Ga4CdAs4Se in R3m, rhombohedral, vacant gallium site (Va_{Ga}), 3a position with (x, y, z) = (0, 0, 0.2) by r²SCAN with HSE06 band edges (remark: further charges may be stable) -> unpaired-spin count for q = +1 0.00, unpaired-spin count for q = -2 1, unpaired-spin count for q = -3 0.00
CdCu2GeSeS3 in Cm, monoclinic, iron dopant on a copper site (Fe_{Cu}) by r²SCAN with HSE06 band edges (remark: further charges may be stable) -> unpaired-spin count for q = +1 4, unpaired-spin count for q = 0 3
barium zinc molybdenum oxide (Ba2ZnMoO6) in Fm-3m, cubic, hydrogen interstitial (H_{i}) by r²SCAN with HSE06 band edges (remark: further charges may be stable) -> unpaired-spin count for q = +1 0.00, unpaired-spin count for q = 0 1
Be2RbP3O10 in C2/c, monoclinic, nitrogen dopant on an oxygen site (N_{O}), 8f site at (0.05, 0.27, 0.65) by r²SCAN with HSE06 band edges -> unpaired-spin count for q = +1 0.00, unpaired-spin count for q = 0 1, unpaired-spin count for q = -1 0.00
Ca2NF in Fd-3m, cubic, sulfur dopant on a fluorine site (S_{F}) by r²SCAN with HSE06 band edges (remark: further charges may be stable) -> unpaired-spin count for q = 0 1, unpaired-spin count for q = -1 0.00
Hf2ON2 in I4/mmm, tetragonal, carbon dopant on an oxygen site (C_{O}) by r²SCAN with HSE06 band edges -> unpaired-spin count for q = +2 0.00, unpaired-spin count for q = 0 2, unpaired-spin count for q = -1 1, unpaired-spin count for q = -2 0.00
BaSr4Au2O8 in I4/mmm, K on Ba's site by r²SCAN with HSE06 band edges (remark: further charges may be stable) -> unpaired-spin count for q = 0 1, unpaired-spin count for q = -1 0.00
hafnium zirconium platinum antimonide (Hf2ZrPt4Sb4) in I-42m, tetragonal, nitrogen dopant on an antimony site (N_{Sb}), Wyckoff 4e, x = 0, y = 0, z = 0.27 by r²SCAN with HSE06 band edges (remark: further charges may be stable) -> unpaired-spin count for q = 0 0.00, unpaired-spin count for q = -1 1, unpaired-spin count for q = -2 0.00
silver zinc gallium sulfide (AgZnGaS3) in Cm, monoclinic, vacant zinc site (Va_{Zn}) by r²SCAN with HSE06 band edges (remark: further charges may be stable) -> unpaired-spin count for q = -1 1, unpaired-spin count for q = -2 0.00
chalcostibite CuSbS2, tin dopant on an antimony site (Sn_{Sb}) by r²SCAN+rVV10 with HSE06 band edges -> unpaired-spin count for q = 0 1, unpaired-spin count for q = -1 0.00
thortveitite-type Y2Si2O7, aluminum dopant on a silicon site (Al_{Si}) by r²SCAN with HSE06 band edges -> unpaired-spin count for q = 0 1, unpaired-spin count for q = -1 0.00
ThCa2Si8O20 in I422, tetragonal, lithium dopant on a calcium site (Li_{Ca}) by r²SCAN with HSE06 band edges (remark: further charges may be stable) -> unpaired-spin count for q = 0 1, unpaired-spin count for q = -1 0.00